Simulation summary

(Al₂O₃)₀.₃₅₁(SiO₂)₀.₄₃₃(Ta₂O₅)₀.₁₄₂(TiO₂)₀.₀₇₅ glass by r2SCAN (remark: a learned potential made the glass) => computed electronic gap counting tail states 3.417 eV
(MgO)₀.₆₅₉(Al₂O₃)₀.₂₂(SiO₂)₀.₁₂₂ glass by HSE06 (remark: a learned potential made the glass) => computed electronic gap counting tail states 4.889 eV
(SiO₂)₀.₈₄₉(Y₂O₃)₀.₀₄₃(SrO)₀.₀₇₅(Al₂O₃)₀.₀₃₂ glass by HSE06 (remark: a learned potential made the glass) => computed electronic gap counting tail states 5.613 eV
(SiO₂)₀.₈₅₁(Sc₂O₃)₀.₁₄₉ glass by HSE06 (remark: a learned potential made the glass) => computed electronic gap counting tail states 5.849 eV